tetragonal CaMnAsF [P4/nmm] | r2SCAN | total spin moment: 0.00 μB per formula unit